At the DFT (r2SCAN) level, Ag3In(CN)6 (space group P-31m, #162) shows an E_f of 0.37 eV atom⁻¹.

At the DFT (PBE) level, Li6BeSi2 (space group P3m1, #156) shows a density ρ of 1.48 g/cm3, an E_compound − E_competing phases of 37 meV per atom, a cohesive energy of 2.70 eV atom⁻¹ and a DOS at the Fermi level of 0.16 per eV per atom.

According to r²SCAN, GaP, doped with 10^16.9 cm⁻³ Mg, grown at 720 °C with anion share 0.5 and 10^−1 bar of hydrogen, annealed at 550 °C has a decimal logarithm of the hole number density per cubic centimetre of 16.88, an acceptor ionization energy of 0.0392 eV and a supersaturation in energy terms of -0.526 eV.

According to hybrid DFT (HSE06), K2PdCl4 (space group P4/mmm, #123) has a total magnetic moment per atom of 0.00 Bohr magnetons per atom.

At the Boltzmann equation in PET-MAD, on a structure that the potential relaxed and DFT didn't level, Y2Mg2ZnN4 (space group R-3m, #166) (temperature: 300) shows an off-diagonal share of the lattice thermal conductivity at 300 K in an MLIP-based BTE calculation of 3 %, a MLIP-BTE ratio of four-phonon to total scattering for heat-conducting modes at T = 300 K of 6 % and a phonon mean-free-path at a normalised accumulated thermal conductivity of 0.5 at 300 K (Peierls–Boltzmann equation, ML interatomic potential) of 19.3 nm.

At the DFT (r2SCAN) level, LiRuB (space group Fddd, #70) shows an atomic volume of 12.1 A^3/atom.

At the DFT (r2SCAN) level, Tl2CdF4 (space group C2/m, #12) shows a density ρ of 7.50 g/cm3 and a cohesive energy of 3.36 eV atom⁻¹.

According to r²SCAN+rVV10, Nowotny–Juza LiZnAs (at 12 gigapascals) has an atomic volume of 14.8 A^3/atom.

Experiment gives unstrained Pt (native platinum, Fm-3m) a density of 21.45 g/cm³. At the DFT (PBEsol) level, face-centered cubic Pt (uniaxially strained by -0.8% along [110]) shows a density ρ of 21.58 g/cm3, a mean NN distance of 2.748 Å, a minimum distance from Pt to its nearest neighbors of 2.748 Å, a d_max from Pt to its first coordination shell of 2.777 Å and a mean lateral strain ε_lat of 0.313 %.

At the DFT (PBE) level, MgZnO2 (space group P4/mmm, #123) (+3% [001]/[100] shear strain) shows an effective mass of electrons of 0.24 m_e.

As measured, MnCO3 (R-3c) has a formation enthalpy of -211 kcal/mol (298 K). At the r²SCAN+U+rVV10 level, calcite-type MnCO3 shows an E_f of -1.84 eV atom⁻¹.

According to DFT (r2SCAN), TiHfCN (space group P4/mmm, #123) has a lowest optical phonon frequency at Γ (imaginary shown as negative) of 224.4 cm^-1, a phonon-limited basal-plane resistivity at 300 K of 15.81 μΩ·cm, a phonon-limited electrical resistivity ρc at 300 K of 16.32 μΩ·cm, an electron-phonon coupling strength λ of 0.522 and an electronic MFP λe (T = 300 K) of 6.875 nm.